First-principles data

We ran r2SCAN on MgIrAuZn in Pmmm, orthorhombic and found that its unscreened plasma energy of free electrons is 5.47 eV, its least unscreened plasma energy over polarisations is 4.81 eV, its lowest plasmon is 15.09 eV, its plasmonic quality −ε1/ε2 at 633 nm is 0.12, its sunlight absorbed by an opaque piece is 40 % and its daylight through a 10 nm film is 26 %.
We ran r2SCAN+rVV10 with HSE06 band edges on S on Hg's site in MgHg2S3 in Imm2 (remark: further charges may be stable) and found that its unpaired electrons (charge +2) is 0.00, its unpaired electrons (charge +1) is 1 and its unpaired electrons (charge 0) is 0.00.
When chalcopyrite MgGeP2 (-2% biaxial strain in the (100) plane) is calculated with HISS+SOC (remark: without LO-TO splitting), the top optical phonon is 418 cm⁻¹.
When BiInS2 in P21/m, monoclinic is calculated with HSE06, the computed least direct gap is 0.90 eV, the computed band gap with spin-orbit coupling is 0.60 eV and the computed least direct gap with spin-orbit coupling is 0.70 eV.
When In12Sn2Bi7 in P-6 is calculated with r2SCAN+rVV10, the resistivity times mean free path along worst axis is 29.9 ×10⁻¹⁶ Ω m².
When Cu4Ag in P4/nmm, tetragonal is calculated with r2SCAN, the states at the Fermi level per eV per atom of its element (Cu 3d) is 0.096 and the states at the Fermi level per eV per atom of its element (Ag 4d) is 0.043.
We ran r2SCAN+rVV10 on KSrPrBr6 in P-31c, trigonal and found that its nearest neighbours (Pr–Br) is 2.92 Å, its nearest neighbours (Sr–Br) is 3.03 Å and its nearest neighbours (K–Br) is 3.26 Å.
When Pa2GeO6 in P-1, triclinic (temperature: 300) is calculated with Boltzmann equation in PET-MAD, on a structure that the potential relaxed and DFT didn't, the share of the lattice thermal conductivity that is tunnelling between modes at 300 K by the Boltzmann equation in a learned potential is 19.15 %, the share of the heat-carrying phonons' scattering that is by four-phonon collisions at 300 K by the Boltzmann equation in a learned potential is 8.9 %, the free path beyond which half of the heat is carried at 300 K by the Boltzmann equation in a learned potential is 11.4 nm, the lattice thermal conductivity along a at 300 K by the Boltzmann equation in a learned potential is 1.68 W/(m K), the lattice thermal conductivity along b at 300 K by the Boltzmann equation in a learned potential is 2.18 W/(m K) and the lattice thermal conductivity along c at 300 K by the Boltzmann equation in a learned potential is 2.23 W/(m K).
We ran r2SCAN on Sr2Ag(PO4)2 in C2/m, monoclinic and found that its highest phonon frequency is 1147 cm-1, its highest longitudinal phonon frequency at gamma is 1130 cm-1, its mean phonon frequency is 427 cm-1, its Debye temperature of the mean phonon frequency is 818 K, its widest phonon gap is 291 cm-1 and its zero point energy is 79.3 meV/atom.
We ran PET-OMat-S (machine-learned potential) on In2O3 in C2/m, monoclinic and found that its lowest optical phonon at the zone centre (negative if imaginary) is 51.33 cm⁻¹.
When Pt on Cd's site in CdPtGeO5 in C2/c is calculated with r2SCAN with HSE06 band edges (remark: further charges may be stable), the unpaired electrons (charge 0) is 0.00 and the unpaired electrons (charge -1) is 1.
When Ca2ScPt7As3 in I-4m2, tetragonal is calculated with r2SCAN, the bulk modulus is 143 GPa.
When Ti2I3Br3 in Pm is calculated with HSE06, the computed band gap is 2.25 eV.
We ran r2SCAN on Zn2SnO4 in Cmmm, orthorhombic and found that its volume is 11.7 Å³ per atom.
We ran r2SCAN+rVV10 on BaRh2F12 in P-1, triclinic and found that its largest spin moment within a sphere is 0.94 μB.
We ran HSE06 on P vacancy in pseudocubic Si3P4 in P-43m and found that its transition level above valence band (+1/0) is 0.36 eV, its transition level below conduction band (+1/0) is 0.66 eV, its transition level above valence band (0/-1) is 0.66 eV and its transition level below conduction band (0/-1) is 0.36 eV.
When In4NP3 in R3m, rhombohedral (+1% biaxial strain in the (0001) plane) is calculated with PET-OMAD-S (machine-learned potential), the volume is 23.1 Å³ per atom.
We ran HSE06 on K2MnBr5 in I4mm, tetragonal and found that its computed least direct gap is 1.42 eV and its computed band gap with spin-orbit coupling is 1.21 eV.
We ran r2SCAN+rVV10 on the (0001) surface of sulphotsumoite (Bi3Te2S) and found that its work function is 4.51 eV.
We ran r2SCAN on one palladium and one rhodium atom with their lattice sites swapped in HfRhPdAu in Pmmm, orthorhombic (charge: 0) and found that its energy to exchange two nearby atoms is 0.05 eV.
When ScTiS in P4/nmm is calculated with r2SCAN, the mean Bader basin volume (Sc) is 11.3 Å³, the mean Bader basin volume (Ti) is 20.0 Å³ and the mean Bader basin volume (S) is 23.2 Å³.
When BaMgIn in Pnma is calculated with r2SCAN, the width of hyperbolic range is 0.00 eV and the mean interband ε2 from 800 to 2500 nm is 24.
We ran r2SCAN with HSE06's shift on amorphous Ge32As13Se55 (remark: a learned potential made the glass; this method failed a lab check: Tauc gap, between like materials) and found that its computed Tauc gap is 1.329 eV.
When Gd5As2O10Br in C2/m, monoclinic is calculated with r2SCAN, the electrons per atom (filled shells, Gd 5d) is 1.2, the band centre from the valence band top (filled shells, Gd 5d) is -3.08 eV, the electrons per atom (filled shells, Gd 4f) is 7.1, the band centre from the valence band top (filled shells, Gd 4f) is -3.06 eV, the electrons per atom (filled shells, As 4s) is 1.3 and the band centre from the valence band top (filled shells, As 4s) is -6.96 eV.
When Tl2Ag2ZrS4 in C2/m, monoclinic is calculated with r2SCAN, the electron density of states mass is 1.2 m_e, the effective density of conduction states at 300 K is 3.2e+19 per cm³, the distance to the next conduction band is 0.53 eV, the hole mass is 0.85 m_e, the hole density of states mass is 1.6 m_e and the effective density of valence states at 300 K is 5e+19 per cm³.
We ran r2SCAN on Nb2Co2AlBi in I-42d, tetragonal (at 300 K) and found that its frequency below which heat is carried in 100 nm grains (50%) is 80 cm-1 and its frequency below which heat is carried in 100 nm grains (90%) is 173 cm-1.
We ran r2SCAN on a EuCuOSe(001) slab in P4/nmm, tetragonal (top layer a half layer of Se, then 2 Cu) and found that its work function is 5.45 eV.
When Pt4CuAl3 in I4/mmm, tetragonal is calculated with r2SCAN, the states at the Fermi level per eV per atom of its element (Pt 5d) is 0.15, the states at the Fermi level per eV per atom of its element (Cu 3d) is 0.066 and the states at the Fermi level per eV per atom of its element (Al 3p) is 0.17.
When BeSiSb2 in I-42d, tetragonal is calculated with r2SCAN and r2SCAN+rVV10, the highest polar longitudinal frequency is 503 cm-1.
When Ti4AlC2S in P-6m2, hexagonal is calculated with r2SCAN, the nearest neighbours (Ti–C) is 2.12 Å, the nearest neighbours (Ti–S) is 2.49 Å and the nearest neighbours (Ti–Al) is 2.89 Å.
When Sc2TiGaC in P4/mmm, tetragonal is calculated with r2SCAN, the density of states within about 0.2 eV of the Fermi level is 0.450 states/eV per atom.
When Fm-3m SrO(100) on F-43m GaAs(100) is calculated with r2SCAN+rVV10, the work of separation is 0.828 J/m², the shortest distance across is 1.93 Å and the interface dipole is -2.83 eV.